Task: estimate the r2SCAN+rVV10 result for triclinic C9H8CuN4O3 (space group P-1, triclinic).
Answer: K/G 2.07, speed of sound (longitudinal) 3.81 km/s, S-wave velocity V_S 2.06 km/s, average acoustic velocity 2.30 km/s, Θ_D 314 K and κ_L,min 0.92 W/(m K)

Q: What does r2SCAN-L give for Cs2TeBr4I2 (space group I4/mmm) (remark: doubtful: it includes the strain energy of another functional's geometry)?
A: The E_form is -1.23 eV per atom.